Formula	Space group	System	Functional	Remark	Result
hafnium triselenide	P2$_{1}$/m	Sb-on-Se substitution, crystallographic site 2e, x/a = 0.61, y/b = 0.25, z/c = 0.83	r2SCAN+rVV10 with HSE06 band edges	-	transition level above valence band (+2/+1) 0.13 eV; transition level below conduction band (+2/+1) 0.82 eV; transition level above valence band (+1/0) 0.33 eV; transition level below conduction band (+1/0) 0.61 eV; transition level above valence band (0/-1) 0.75 eV; transition level below conduction band (0/-1) 0.19 eV
Sc$_{2}$CdSe$_{4}$	Fd$\bar{3}$m	In-on-Cd substitution	r2SCAN+rVV10 with HSE06 band edges	-	transition level above valence band (+1/0) 1.34 eV; transition level below conduction band (+1/0) 0.01 eV
Ta–O glass (28.6 at.% Ta and 71.4 at.% O)	-	Fe interstitial, mean of the individual site values	DFT-HSE06	this method failed its lab check; a learned potential made the glass	transition level above valence band (+3/+2) 2.05 eV; transition level below conduction band (+3/+2) 2.84 eV; transition level above valence band (+2/+1) 4.19 eV; transition level below conduction band (+2/+1) 0.70 eV; transition level above valence band (+1/0) 4.66 eV; transition level below conduction band (+1/0) 0.22 eV
Sr$_{3}$P$_{6}$O$_{6}$N$_{8}$	P$\bar{3}$	F-on-O substitution	DD-RSH-CAM	further charges may be stable	transition level above valence band (+1/-1) 4.08 eV; transition level below conduction band (+1/-1) 3.29 eV
SnGa$_{4}$S$_{7}$	Pc	S vacancy, site at 0.36 0.42 0.69, multiplicity 2, Wyckoff letter a	DD-RSH-CAM	further charges may be stable	transition level above valence band (+2/0) 1.21 eV; transition level below conduction band (+2/0) 2.57 eV; transition level above valence band (0/-2) 2.95 eV; transition level below conduction band (0/-2) 0.83 eV
RhSF	P3m1	interstitial Rh	DFT-HSE06	-	transition level above valence band (0/-1) 1.69 eV; transition level below conduction band (0/-1) 0.36 eV
KSrCoH6	F-43m	calcium at the potassium position	DFT-HSE06	further charges may be stable	transition level above valence band (+1/0) 3.98 eV; transition level below conduction band (+1/0) 0.40 eV
wolframite indium orthoniobate	-	Yb-on-In substitution	r2SCAN with HSE06 band edges	-	transition level above valence band (0/-1) 3.87 eV; transition level below conduction band (0/-1) 0.93 eV
ScBaRbSi$_{3}$O$_{9}$	P2$_{1}$/c	Sr-on-Rb substitution	r2SCAN with HSE06 band edges	further charges may be stable	transition level above valence band (+1/0) 5.33 eV; transition level below conduction band (+1/0) 1.17 eV
4H-stannic sulfide	-	Nb-on-Sn substitution	DFT-HSE06	-	transition level above valence band (+1/0) 1.11 eV; transition level below conduction band (+1/0) 1.04 eV
monoclinic hafnium(IV) oxide	-	complex formed by an Al-on-Hf substitution and a Si-on-Hf substitution	DFT-HSE06	the host may rearrange around Al_Hf–Si_Hf(+1); the host may rearrange around Al_Hf–Si_Hf(+2)	transition level above valence band (+2/+1) 0.30 eV; transition level below conduction band (+2/+1) 5.39 eV
clinopyroxene zinc metasilicate	-	P-on-Si substitution	DD-RSH-CAM	-	transition level above valence band (+1/-1) 7.40 eV; transition level below conduction band (+1/-1) 0.43 eV
wurtzite boron nitride	-	N on the B site	DFT-HSE06	-	transition level above valence band (+2/+1) 1.27 eV; transition level below conduction band (+2/+1) 5.26 eV; transition level above valence band (+1/0) 2.53 eV; transition level below conduction band (+1/0) 4.01 eV; transition level above valence band (0/-1) 4.68 eV; transition level below conduction band (0/-1) 1.86 eV
Al$_{2}$Cs$_{3}$Sb$_{3}$	P2$_{1}$/m	Cr-on-Al substitution	DFT-HSE06	-	transition level above valence band (+1/0) 0.27 eV; transition level below conduction band (+1/0) 0.99 eV; transition level above valence band (0/-1) 0.58 eV; transition level below conduction band (0/-1) 0.68 eV; transition level above valence band (-1/-2) 1.23 eV; transition level below conduction band (-1/-2) 0.02 eV
Ba2MgC6O6N6	R-3	Mg vacancy	r2SCAN with HSE06 band edges	further charges may be stable	transition level above valence band (-1/-2) 1.56 eV; transition level below conduction band (-1/-2) 4.14 eV
wurtzite zinc monoxide	-	complex formed by a N-on-O substitution and the Li interstitial	DFT-r2SCAN	-	transition level above valence band (+1/0) 0.10 eV
divanadium pentoxide	Cc	Mo-on-vanadium substitution, site at 0.2 0.27 0.71, multiplicity 4, Wyckoff letter a	DFT-HSE06	further charges may be stable	transition level above valence band (+1/0) 2.60 eV; transition level below conduction band (+1/0) 0.38 eV
Li$_{2}$PtI$_{6}$O$_{18}$	P3	C-on-O substitution, 3d position, fractional coordinates 0.53, 0.39, 0.32	DFT-HSE06	-	transition level above valence band (+2/0) 1.60 eV; transition level below conduction band (+2/0) 1.93 eV; transition level above valence band (0/-1) 2.92 eV; transition level below conduction band (0/-1) 0.61 eV; transition level above valence band (-1/-2) 3.16 eV; transition level below conduction band (-1/-2) 0.38 eV
TlLiS	P4/nmm	Mg-on-Li substitution	r2SCAN+rVV10 with HSE06 band edges	-	transition level above valence band (+1/0) 1.51 eV; transition level below conduction band (+1/0) 0.00 eV
shandite-type SnInCo$_{3}$S$_{2}$	-	Sn vacancy	r2SCAN with HSE06 band edges	-	transition level above valence band (+1/0) 0.35 eV; transition level below conduction band (+1/0) 0.37 eV; transition level above valence band (0/-1) 0.41 eV; transition level below conduction band (0/-1) 0.31 eV
niobium(IV) oxide	P2$_{1}$/c	O vacancy, crystallographic site 4e, x/a = 0.12, y/b = 0.73, z/c = 0.4	DFT-HSE06	further charges may be stable	transition level above valence band (+1/0) 0.62 eV; transition level below conduction band (+1/0) 0.56 eV
Sn$_{2}$Ca$_{5}$As$_{6}$	Pbam	Ca on the Sn site	DFT-HSE06	further charges may be stable	transition level above valence band (0/-2) 0.36 eV; transition level below conduction band (0/-2) 0.44 eV
B-type scandium sesquioxide	-	C-on-O substitution, site at 0 0 0, multiplicity 2, Wyckoff letter a	DD-RSH-CAM	further charges may be stable	transition level above valence band (-1/-2) 3.86 eV; transition level below conduction band (-1/-2) 2.57 eV
NbCu$_{3}$Se$_{2}$S$_{2}$	Cmm2	Tb-on-Cu substitution, on the 4c site with fractional coordinates (0.25, 0.25, 0.48)	r2SCAN with HSE06 band edges	further charges may be stable; 4f levels left out	transition level above valence band (+2/+1) 0.90 eV; transition level below conduction band (+2/+1) 1.42 eV; transition level above valence band (+1/0) 1.66 eV; transition level below conduction band (+1/0) 0.66 eV
ZrPtBa$_{2}$O$_{6}$	Fm$\bar{3}$m	Ba vacancy	r2SCAN with HSE06 band edges	further charges may be stable	transition level above valence band (-1/-2) 0.49 eV; transition level below conduction band (-1/-2) 2.82 eV
Al$_{4}$GaP$_{5}$	Imm2	P self-interstitial	r2SCAN with HSE06 band edges	-	transition level above valence band (+1/0) 1.27 eV; transition level below conduction band (+1/0) 1.00 eV; transition level above valence band (0/-1) 1.33 eV; transition level below conduction band (0/-1) 0.94 eV
magnesium ditantalate	Pbcn	Mg self-interstitial	DFT-HSE06	further charges may be stable	transition level above valence band (+2/+1) 4.94 eV; transition level below conduction band (+2/+1) 0.82 eV; transition level above valence band (+1/0) 5.00 eV; transition level below conduction band (+1/0) 0.76 eV
CdHgMg$_{2}$Se$_{4}$	I$\bar{4}$2m	Al-on-Mg substitution	DFT-HSE06	-	transition level above valence band (+1/0) 1.96 eV; transition level below conduction band (+1/0) 0.02 eV
quartz (silicon(IV) oxide)	P3$_{2}$21	complex formed by a C-on-O substitution and the K interstitial	PBE0	-	transition level above valence band (+1/0) 3.80 eV; transition level above valence band (0/-1) 4.58 eV
CuSrSeF	P4/nmm	O-on-F substitution	DFT-HSE06	-	transition level above valence band (0/-1) 0.11 eV; transition level below conduction band (0/-1) 2.38 eV
AlInAg$_{2}$Se$_{4}$	I$\bar{4}$	Ag on the In site	r2SCAN+rVV10 with HSE06 band edges	further charges may be stable	transition level above valence band (-1/-2) 1.19 eV; transition level below conduction band (-1/-2) 0.42 eV
W–O glass (25 at.% W and 75 at.% O)	-	Ag interstitial, mean of the individual site values	DFT-HSE06	this method failed its lab check; a learned potential made the glass; the carrier often lies away from the defect	transition level above valence band (+3/+1) 1.26 eV; transition level below conduction band (+3/+1) 2.50 eV